Calculated properties

We ran r2SCAN on a-Ni61Al25Nb9Ta5 (remark: a learned potential made the glass; some cells are partly ordered; this method failed its lab check) and found that its thermal conductivity at 300 K is 5.32 W/m-K, its thermal conductivity (electronic, 300 K) is 4.61 W/m-K and its phonon thermal conductivity at 300 K is 0.71 W/m-K.